crystal	symmetry	system	theory	remark	work function [eV]	experimental value
post-perovskite CaIrO3	-	(130) surface	DFT (r2SCAN)	-	3.74	-
Sr2CuO2ClI	I4mm	(100) surface, 4.0 Å film	BEEF-vdW	-	5.55	-
YMg2Ni9	R-3m, rhombohedral	(01-12) surface, outermost layer 3 Ni, subsurface Mg	DFT (r2SCAN)	-	4.35	-
UPd2Al3	P6/mmm, hexagonal	(11-21) surface	DFT (r2SCAN)	-	4.05	-
NbInS2	-	(11-20)-cut slab, ca. 8 Å thick, outermost niobium exchanged for antimony	hybrid DFT (HSE06)	doubtful	4.67	-
NpAu2Si2	I4/mmm, tetragonal	(001) surface, outermost layer a half layer of Au, subsurface Si	DFT (r2SCAN)	-	4.28	-
EuB6	Pm-3m	(110) surface, ending in EuB2 over 2 B	DFT (r2SCAN)	-	3.01	EuB6 (Pm-3m): work function = 4.89 eV (298 K)
CaRuGa2	R-3m, rhombohedral	(11-20) surface, film thickness 4.2 Å	DFT-PBEsol	-	3.02	-
MoB	I41/amd	(110) surface	DFT (r2SCAN)	-	4.73	-
La5RuSn2	-	(010)-cut slab, roughly 12 angstroms thick, using the ordered phase's crystallographic axes	DFT (r2SCAN)	-	2.80	-
NiAs-type LaI	-	(10-10) surface, outermost layer I, subsurface 2 La	r2SCAN+rVV10	-	2.64	-
Sn2MnTe4	C2/m, monoclinic	(100) surface, film thickness 13.5 Å	HSEsol	-	4.80	-
Ca7Ni4Sn13	P4/m, tetragonal	(110) surface, outermost layer Sn, subsurface Ni	DFT (r2SCAN)	-	4.36	-
Ag2Au2In	C2/c, monoclinic	(112) surface	DFT (r2SCAN)	-	4.58	-
V2O3	C2/m, monoclinic	(100) surface, film thickness 9.9 Å	DFT (LDA)	-	5.22	V2O3 (R-3c): work function = 4.9 eV (photoemission spectroscopy)
Sr2Al	C2/m, monoclinic	(20-1) surface, outermost layer Sr, subsurface Sr	DFT (r2SCAN)	-	2.40	-